{"compound": "orthorhombic ordered RaTe0.75Se0.25", "space_group": "Cmmm", "method": "hybrid DFT (HSE06)", "calculated least direct gap [eV]": 2.58, "calculated band gap with spin-orbit coupling [eV]": 2.29, "calculated least direct gap with spin-orbit coupling [eV]": 2.29}
{"compound": "tetragonal ordered AlSb0.5As0.5", "space_group": "I-42d", "method": "r²SCAN+rVV10 and r²SCAN", "remark": "signs depend on the cell's orientation", "piezoelectric stress coefficient (e14) [C/m²]": 0.07, "piezoelectric stress coefficient (e36) [C/m²]": 0.08}
{"compound": "CaLa5In3", "space_group": "P-62m", "system": "(0001) surface, ending in 2 La over La3In3 and, on the other side, ending in Ca over La3In3", "method": "DFT (r2SCAN)", "mean surface energy [J/m²]": 0.85, "mean tensile surface stress averaged over directions [N/m]": 0.6}
{"compound": "orthorhombic SrMg2Pt", "space_group": "Cmcm", "method": "hybrid DFT (HSE06)", "formation energy [eV/atom]": -0.66}
{"compound": "tetragonal MgZrNi2Bi2", "space_group": "I-42d", "method": "r²SCAN shifted to the HSE06 gap + spin-orbit coupling", "refractive index at long wavelengths": 4.94, "electronic permittivity": 24.5, "refractive index at 589 nm": 4.44, "birefringence at long wavelengths": 0.029, "birefringence at 589 nm": 0.240, "onset of direct absorption at 1 per μm [eV]": 0.59}
{"compound": "tetragonal PuPd2Si2", "space_group": "I4/mmm", "system": "(101) slab, a half layer of Pu termination above Pd", "method": "DFT (r2SCAN)", "work function [eV]": 2.82}
{"compound": "hexagonal SrZnOTe", "space_group": "P6_3mc", "method": "DFT (r2SCAN)", "energy above hull [meV/atom]": 12, "cohesive energy [eV/atom]": 3.92, "density [g/cm³]": 5.25, "formation energy with spin-orbit coupling [eV/atom]": -1.822}
{"compound": "CuP4N7", "space_group": "Pmn21", "method": "DFT (r2SCAN)", "energy above hull [meV/atom]": 22, "cohesive energy [eV/atom]": 4.60, "density [g/cm³]": 3.40}
{"compound": "triclinic NaV3O6", "space_group": "P-1", "method": "r²SCAN + spin-orbit coupling", "magnetic anisotropy constant [MJ/m³]": 0.023, "magnetic anisotropy energy [meV per magnetic atom]": 0.0053, "spin magnetisation [T]": 0.42}
{"compound": "tetragonal FeNbO4", "space_group": "I-4m2", "method": "r²SCAN+U", "electrons per atom (filled shells, Fe 3d)": 5.6, "band centre from the valence band top (filled shells, Fe 3d) [eV]": -5.43, "electrons per atom (filled shells, Nb 4d)": 2.5, "band centre from the valence band top (filled shells, Nb 4d) [eV]": -4.23, "electrons per atom (filled shells, O 2p)": 5.0, "band centre from the valence band top (filled shells, O 2p) [eV]": -2.69}
{"compound": "tetragonal ZnTl2SnAs4", "space_group": "I-42m", "method": "MACE-MPA-0 (machine-learned potential)", "lowest optical phonon at the zone centre (negative if imaginary) [cm⁻¹]": 37.51}
{"compound": "tetragonal K2MnCl4Br2", "space_group": "I4/mmm", "method": "BLYP", "volume [Å³/atom]": 28.9}